Calculated properties

formula, space group, functional, result
Pd-Cu-Ag compound Pd4Cu5Ag, P4/mmm, r²SCAN, hull distance 20 meV per atom; energy of cohesion 3.97 eV per atom; electronic density of states at the Fermi level N(EF) 0.26 per eV per atom; bare Sommerfeld coefficient 6.2 mJ/(mol K²); density 10.52 g/cm3
Cu-In-Sn compound Cu4In3Sn, Pmm2, r²SCAN, hull distance 77 meV per atom; energy of cohesion 3.22 eV per atom; electronic density of states at the Fermi level N(EF) 0.30 per eV per atom; bare Sommerfeld coefficient 5.68 mJ/(mol K²); density 8.43 g/cm3; heat of formation with spin-orbit effects included 0.031 eV per atom
ScPd5P, P4/mmm, r²SCAN, hull distance 0.0 meV per atom; energy of cohesion 4.79 eV per atom; electronic density of states at the Fermi level N(EF) 0.25 per eV per atom; bare Sommerfeld coefficient 4.06 mJ/(mol K²); density 9.40 g/cm3
Nb12CuSn3, Pmmm, r²SCAN, hull distance 45 meV per atom; energy of cohesion 5.81 eV per atom; electronic density of states at the Fermi level N(EF) 1.23 per eV per atom; bare Sommerfeld coefficient 46.2 mJ/(mol K²); density 8.77 g/cm3; heat of formation with spin-orbit effects included -0.127 eV per atom
yttrium aluminum silicide (Y3Al4Si6), P-3m1, r²SCAN, hull distance 8 meV per atom; energy of cohesion 4.67 eV per atom; electronic density of states at the Fermi level N(EF) 0.30 per eV per atom; bare Sommerfeld coefficient 9.1 mJ/(mol K²); density 3.51 g/cm3
VFe6Rh, P4/mmm, r²SCAN, hull distance 23 meV per atom; energy of cohesion 4.88 eV per atom; electronic density of states at the Fermi level N(EF) 0.40 per eV per atom; bare Sommerfeld coefficient 7.44 mJ/(mol K²); density 8.21 g/cm3
Mg-Hf-In compound MgHfIn2, P4/mmm, r²SCAN, hull distance 71 meV per atom; energy of cohesion 3.37 eV per atom; electronic density of states at the Fermi level N(EF) 0.44 per eV per atom; bare Sommerfeld coefficient 4.16 mJ/(mol K²); density 8.22 g/cm3; heat of formation with spin-orbit effects included -0.157 eV per atom
Mg-Pd-Al compound MgPd6Al8, R-3, r²SCAN, hull distance 17 meV per atom; energy of cohesion 4.45 eV per atom; electronic density of states at the Fermi level N(EF) 0.24 per eV per atom; bare Sommerfeld coefficient 8.4 mJ/(mol K²); density 6.03 g/cm3